DFT results

211 MAX phase Ti2AlC, Ti 2p XPS peak, reference: titanium, in space group 194 | r²SCAN | binding energy relative to the Fermi level 453.80 eV | XPS chemical shift 0.00 eV | initial-state BE shift -0.27 eV | core-hole screening contribution to the binding energy shift 0.28 eV
A15 V3Au in Pm-3n, cubic, Au 4f XPS peak, reference: gold, in space group 225 | r²SCAN | binding energy relative to the Fermi level 85.14 eV | XPS chemical shift 1.14 eV | initial-state BE shift 1.48 eV | core-hole screening contribution to the binding energy shift -0.34 eV
La2BiO2 in I4/mmm, tetragonal, O 1s XPS peak, reference: IrO2, in space group 136 | r²SCAN | binding energy relative to the Fermi level 529.62 eV | XPS chemical shift -0.38 eV | initial-state BE shift -1.23 eV | core-hole screening contribution to the binding energy shift 0.85 eV
Ti6Ge5 in Ibam, Ge 3d core level, reference: germanium, in space group 227 | r²SCAN | binding energy relative to the Fermi level 28.40 eV | XPS chemical shift -0.96 eV | initial-state BE shift -0.68 eV | core-hole screening contribution to the binding energy shift -0.28 eV
TiNbN2 in P4/mmm, tetragonal, Ti 2p XPS peak, reference: titanium, in space group 194 | r²SCAN | binding energy relative to the Fermi level 454.74 eV | XPS chemical shift 0.94 eV | initial-state BE shift 1.17 eV | core-hole screening contribution to the binding energy shift -0.23 eV
Ir3Ge7 in Im-3m, cubic, Ir 4f XPS peak, reference: iridium, in space group 225 | r²SCAN | binding energy relative to the Fermi level 61.11 eV | XPS chemical shift 0.31 eV | initial-state BE shift -0.04 eV | core-hole screening contribution to the binding energy shift 0.35 eV
CaLaPd in I4mm, Ca 2p3/2 core level | HSE06 | binding energy relative to the Fermi level 345.25 eV
Ce3Tl in Pm-3m, cubic, Tl 4f XPS peak, reference: thallium, in space group 194 | r²SCAN | binding energy relative to the Fermi level 117.02 eV | XPS chemical shift -0.78 eV | initial-state BE shift -0.57 eV | core-hole screening contribution to the binding energy shift -0.22 eV